First-principles data

Pb$_2$Bi$_2$NiTi$_3$O$_{12}$ (P1, No. 1)
functional: r2SCAN+U
calculated bandgap: 2.71 eV

FeInVF$_6$ (C2, No. 5)
functional: r2SCAN+U
average Fe Bader charge: 1.59 e
average In Bader charge: 1.00 e
average V Bader charge: 2.11 e
average F Bader charge: -0.78 e

Ca$_2$Pt$_4$InSb$_3$ (P-4m2, No. 115)
functional: r²SCAN
width of the energy range where the principal components of Re ε differ in sign: 0.00 eV
mean interband ε″ (800–2500 nm): 24

Ti$_2$Se$_2$S (R-3m, No. 166)
functional: r2SCAN+rVV10
average Bader volume per Ti atom: 9.6 Å3
average Bader volume per Se atom: 28.0 Å3
average Bader volume per S atom: 20.5 Å3